Simulation summary

compound & space group & system & method & remark & result \\
\hline
RbI(100)/BaI2(100) junction & - & - & r²SCAN+rVV10 with HSE06 band edges & - & valence band offset Ev(RbI) − Ev(BaI2) -0.0620 eV; conduction band offset Ec(RbI) − Ec(BaI2) 0.647 eV \\
Ni5Ir & Cmmm, No. 65 & - & DFT-PBEsol & - & lowest zone-center optical phonon frequency (negative if imaginary) 155.1 cm⁻¹ \\
wurtzite-derived Mg2SbN3 & - & - & DFT (r2SCAN) & - & square root of the a-axis mean-square displacement of Mg at 298 K 0.073 Å; Mg rms displacement from equilibrium along b, ⟨u_b²⟩^(1/2), at 298 K 0.073 Å; rms vibrational amplitude of magnesium in the c direction at 298 K 0.080 Å; square root of the a-axis mean-square displacement of Sb at 298 K 0.060 Å; Sb rms displacement from equilibrium along b, ⟨u_b²⟩^(1/2), at 298 K 0.061 Å; rms vibrational amplitude of antimony in the c direction at 298 K 0.061 Å \\
CdPbSrO2Br2 & Cm, No. 8 & evaluated at temperature T = 300 K & DFT (r2SCAN) & - & median speed of heat-carrying phonons along the lowest-κ direction 1.1 km/s; median phonon lifetime (heat-carrying modes, minimum-κ direction) 12 ps \\
PaK2Br6 & P21/c, No. 14 & - & r²SCAN+rVV10 & - & me* 25.00 m₀ \\
zinc-blende MgSe & F-43m, No. 216 & under biaxial strain of +0.8% in the (001) plane & DFT (r2SCAN) & - & ΔE vs. the undeformed cell 0.478 meV/atom; mean in-plane stress σ∥ (positive = tensile) 0.371 GPa \\
CaN6 & Fddd, No. 70 & - & DFT (r2SCAN) & - & average sound velocity vm 3.72 km/s; maximum sound velocity over all directions 7.54 km/s; min. single-crystal sound speed (all directions) 2.79 km/s; longitudinal acoustic impedance of the polycrystalline aggregate 13.9 MRayl; κ_min (Cahill, 300 K) 1.10 W/m·K \\
AlPdLiF6 & P-31c, No. 163 & - & DFT (r2SCAN) & - & vibrational free energy F_vib at T = 50 K 61 meV/atom; vibrational free energy F_vib at T = 100 K 60 meV/atom; vibrational free energy F_vib at T = 200 K 51 meV/atom; vibrational free energy F_vib at T = 298 K 34 meV/atom; vibrational free energy F_vib at T = 600 K -54 meV/atom; vibrational free energy F_vib at T = 1000 K -227 meV/atom \\
HfBa2O4 & I4/mmm, No. 139 & - & DFT (r2SCAN) & without LO-TO splitting & ω_max(Γ) 544 cm⁻¹ \\
Tl2PbCeSe4 & P2/m & - & r²SCAN+rVV10 & - & average Bader volume per Tl atom 31.1 Å3; average Bader volume per Pb atom 25.5 Å3; average Bader volume per Ce atom 20.1 Å3; average Bader volume per Se atom 33.2 Å3 \\
CoMnLaC2 & I-4m2, No. 119 & - & DFT (r2SCAN) & - & absolute value of the nuclear quadrupole coupling constant of manganese 40.3 MHz; Mn NQR frequency ν_NQR (highest line) 12.1 MHz; Vzz(Co) 1.58 ×10²¹ V/m²; electric field gradient asymmetry η at the cobalt nucleus 0.00; absolute value of the nuclear quadrupole coupling constant of cobalt 16.1 MHz; Co NQR frequency ν_NQR (highest line) 3.44 MHz \\
La3AsS6 & Cmc21 & - & r²SCAN+rVV10 & - & me* 2.00 m₀ \\
CuIrMg4 & I422, No. 97 & - & PBEsol with spin–orbit coupling & - & resistivity at 300 K with current parallel to a 21 μΩ·cm; electrical resistivity along the c axis at 300 K 20 μΩ·cm \\
ScYO3 & Ibca, No. 73 & hole-type charge carriers & HSE06 with spin–orbit coupling & - & Seebeck coefficient S at T = 900 K and doping concentration 1e+18 cm⁻³ 818 μV K⁻¹; Seebeck coefficient S at T = 900 K and doping concentration 1e+19 cm⁻³ 620 μV K⁻¹; Seebeck coefficient S at T = 900 K and doping concentration 1e+20 cm⁻³ 421 μV K⁻¹; Seebeck coefficient S at T = 900 K and doping concentration 1e+21 cm⁻³ 224 μV K⁻¹ \\
BaCu2GeSe4 & P3121 & - & r²SCAN+rVV10 and r²SCAN & - & electron Fröhlich coupling constant 0.285; electron-polaron binding energy Eb 5.8 meV; polaronic electron mass 0.13 m₀; dimensionless Fröhlich hole–phonon coupling constant 0.621; hole polaron binding energy 13 meV; hole polaron effective mass 0.66 m₀ \\
Bi16MoMg7Ca16 & P1, No. 1 & - & r²SCAN+rVV10 & - & bulk elastic modulus 34 GPa \\
CoSbO4 & Cmmm, No. 65 & - & r²SCAN+U & - & absolute value of the nuclear quadrupole coupling constant of antimony 128 MHz; Sb NQR frequency ν_NQR (highest line) 34.7 MHz \\
CeLiOS & P4/nmm, No. 129 & - & r²SCAN shifted to the HSE06 gap & - & n(0) 2.04; optical dielectric constant 4.18; index of refraction at 589 nm 2.09; optical anisotropy Δn in the long-wavelength limit 0.053; birefringence at 589 nm 0.062; constringence 28 \\
RuAl(110) on a Mo2N(100) (anti-anatase type) substrate & - & - & r²SCAN+rVV10 & - & equilibrium interface separation deq 2.26 Å \\
Ca2HfPt4Ge3 & P-4m2 & - & DFT (r2SCAN) & - & 5d-projected electron count per Hf site in the occupied bands 3.0; band center ε_5d − EF of occupied Hf states -3.10 eV; 5d-projected electron count per Pt site in the occupied bands 9.0; band center ε_5d − EF of occupied Pt states -4.03 eV; 4s-projected electron count per Ge site in the occupied bands 1.5; band center ε_4s − EF of occupied Ge states -9.37 eV \\
Nb2WS2Se4 & P3m1, No. 156 & - & rVV10 & without LO-TO splitting & ω_max(Γ) 360 cm⁻¹ \\
BaMg2(AsO4)2 & R-3 & holes & r²SCAN with spin–orbit coupling & - & Seebeck coefficient S at T = 300 K and doping concentration 1e+18 cm⁻³ 679 μV K⁻¹; Seebeck coefficient S at T = 300 K and doping concentration 1e+19 cm⁻³ 481 μV K⁻¹; Seebeck coefficient S at T = 300 K and doping concentration 1e+20 cm⁻³ 293 μV K⁻¹; Seebeck coefficient S at T = 300 K and doping concentration 1e+21 cm⁻³ 139 μV K⁻¹ \\
CuIrHf & Cmcm, No. 63 & under biaxial strain of -2.25% in the (010) plane & DFT (r2SCAN) & - & lowest zone-center optical phonon frequency (negative if imaginary) 85.72 cm⁻¹ \\
RhNi4 & I4/mmm, No. 139 & - & DFT (r2SCAN) & - & DOS(EF) 1.11 per eV per atom \\